Computed values

orthorhombic VMo<sub>2</sub>Rh<sub>3</sub> (space group Cmmm)
functional: DFT (r2SCAN)
interband ε2 (3 eV): 27
interband ε2 (5 eV): 9.7

zinc-blende GaSb, (Va<sub>Sb</sub>–Zn<sub>Ga</sub>) defect complex
functional: DFT (r2SCAN)
remark: the host may rearrange around Zn_Ga–v_Sb(-2)
metastable transition level above valence band (-1/-2): 0.26 eV

orthorhombic Ag<sub>2</sub>SnGeS<sub>4</sub> (space group Pmn2<sub>1</sub>)
functional: DFT (r2SCAN)
elastic constant (C44): 5.0 GPa
elastic constant (C55): 14.9 GPa
elastic constant (C66): 10.5 GPa

KMnP (space group P4/nmm), at 300 K
functional: DFT (r2SCAN)
cubic forces at classical thermal displacements percent of harmonic: 21
four phonon percent of heat carrying phonons scattering: 7
tunnelling percent of conductivity: 1

CaSi2B2O8 (space group P-1)
functional: DFT (r2SCAN)
mean phonon frequency (Ca): 183 cm-1
mean phonon frequency (Si): 514 cm-1
mean phonon frequency (B): 820 cm-1
mean phonon frequency (O): 585 cm-1

hexagonal WN(10-10)/tetragonal ZrSiO<sub>4</sub>(110)
functional: r²SCAN+rVV10
remark: this method failed a lab check: work of separation
work of separation: 1.16 J/m²

trigonal Hf<sub>2</sub>NbMn<sub>8</sub>Al (space group P3m1)
functional: DFT (r2SCAN)
sizes of spin moments (with spin-orbit coupling, Hf): 0.16 μB
sizes of spin moments (with spin-orbit coupling, Nb): 0.25 μB

Ba3In2O5Cl2 (space group I4/mmm)
functional: TASK
computed band gap: 3.06 eV

hexagonal MgRhP (space group P-62m)
functional: DFT (r2SCAN)
colour CIELAB (L*): 74
colour CIELAB (a*): 6
colour CIELAB (b*): 13
colour CIELAB (C*): 14

triclinic Li<sub>3</sub>IrO<sub>4</sub> (space group P-1), neutral Va<sub>O</sub> defect (next to 1 Ir and 5 Li), 32-atom cell
functional: hybrid DFT (HSE06)
remark: doubtful
net spin moment of the cell: 0.497 μB
largest spin moment on one atom: 1.184 μB

tetragonal Li<sub>2</sub>CuBiS<sub>4</sub> (space group I-42m)
functional: DFT-PBEsol
bulk modulus: 42 GPa

orthorhombic ZrTaSi<sub>2</sub> (space group Pmc2<sub>1</sub>)
functional: PET-OMat-S (machine-learned potential)
bulk modulus: 167 GPa

rhombohedral Li<sub>4</sub>CuAt<sub>5</sub> (space group R3m)
functional: r²SCAN+rVV10
hole mass (in the ab plane): 0.72 m_e

rhombohedral La<sub>3</sub>Mg<sub>2</sub>Sb<sub>3</sub>O<sub>14</sub> (space group R-3m), hole carriers
functional: HSE06 with spin–orbit coupling
Seebeck coefficient at 600 K (doping 1e+18 per cm³): 781 μV/K
Seebeck coefficient at 600 K (doping 1e+19 per cm³): 583 μV/K
Seebeck coefficient at 600 K (doping 1e+20 per cm³): 387 μV/K
Seebeck coefficient at 600 K (doping 1e+21 per cm³): 204 μV/K

rhombohedral HfSnO<sub>3</sub> (space group R-3)
functional: DFT (r2SCAN)
computed band gap: 2.76 eV

orthorhombic Ti<sub>3</sub>IrPd<sub>2</sub>Ge<sub>2</sub>Si (space group Amm2)
functional: MS-B86bl
density of states within about 0.2 eV of the Fermi level: 0.718 states/eV per atom